| compound | method | remark | harmonic (Allen-Feldman) thermal conductivity at 100 K [W/mK] | harmonic (Allen-Feldman) thermal conductivity at 150 K [W/mK] | harmonic (Allen-Feldman) thermal conductivity at 200 K [W/mK] | harmonic (Allen-Feldman) thermal conductivity at 250 K [W/mK] | harmonic (Allen-Feldman) thermal conductivity at 400 K [W/mK] | harmonic (Allen-Feldman) thermal conductivity at 500 K [W/mK] |
|---|---|---|---|---|---|---|---|---|
| a-Zn0.49In0.35Ga0.16O1.255 | r²SCAN+rVV10 | a learned potential made the glass; this method failed its lab check; its conductivities tend to be low | 0.465 | 0.601 | 0.692 | 0.754 | 0.846 | 0.873 |